When Ni7GaAs2 [I4/mmm] (+2% biaxial strain in the (001) plane, other dimensions held) is calculated with PBEsol, the density of states within about 0.2 eV of the Fermi level is 0.520 states/eV per atom, the energy relative to the unstrained cell is 10.89 meV/atom and the mean in-plane stress, positive in tension is 6.953 GPa.

When Ca$_{3}$Ni$_{2}$Zn$_{2}$Sb$_{4}$ [P-3m1, no. 164] is calculated with r²SCAN, the mean Bader charge (Ca) is 1.43 e, the mean Bader charge (Ni) is -0.48 e, the mean Bader charge (Zn) is 0.37 e and the mean Bader charge (Sb) is -1.02 e.

When As substituting for S (site 1 of 3) in K2Sn2S5 [C2/c] (1 in 20) is calculated with r²SCAN, the net spin moment of the cell is 1 μB and the largest spin moment on one atom is 0.505 μB.

We ran OFR2 on gamma titanium aluminide and found that its elastic constant C33 is 187 GPa, its elastic constant C44 is 123 GPa and its elastic constant C66 is 48.2 GPa.

We ran r²SCAN+U+rVV10 on Tl2PbMnCl8 [P2/m] and found that its nearest neighbours (Mn–Cl) is 2.50 Å, its nearest neighbours (Tl–Cl) is 2.82 Å and its nearest neighbours (Pb–Cl) is 2.86 Å.

When a fluorine-on-oxygen substitution (site 1 of 2) in MgMn$_{2}$SnO$_{6}$ [R3, no. 146] (1 in every 24 substituted) is calculated with PBEsol, the net spin moment of the cell is 33 μB and the largest spin moment on one atom is 3.881 μB.

When V$_{6}$Fe$_{7}$ [R-3m, no. 166] is calculated with r²SCAN, the log moment slope with log volume is 2.44 and the hydrostatic bulk modulus is 155 GPa.

We ran HSE06 on a random alloy of CdTe0.114S0.886 [F-43m] and found that its calculated band gap is 1.89 eV.

When La$_{2}$Au$_{3}$ZnAl$_{4}$ [P-4m2, no. 115] is calculated with r²SCAN (remark: metallic, and in good metals electrons carry most of the heat), the bulk over shear modulus is 2.19, the longitudinal sound speed is 4.34 km/s, the transverse sound speed is 2.31 km/s, the mean sound speed is 2.58 km/s, the Debye temperature is 281 K and the minimum lattice thermal conductivity is 0.66 W/(m K).

We ran SevenNet-l3i5 (machine-learned potential) on MnGaGe [P4/nmm, no. 129] (biaxially strained by +1% in the (001) plane) and found that its energy relative to the unstrained cell is 1.328 meV/atom and its mean in-plane stress, positive in tension is 1.354 GPa.

We ran r²SCAN+rVV10 with HSE06 band edges on LiBr (100) on top of SrTiN$_{2}$ (001), coincidence cell 2 and found that its valence offset (film less substrate) is -3.10 eV and its conduction offset (film less substrate) is 1.12 eV.

We ran r²SCAN on B$_{2}$PAs [P-4m2, no. 115] (+4.5% shear, axes [100] and [001]) (remark: without LO-TO splitting) and found that its highest zone-center phonon frequency is 789 cm⁻¹.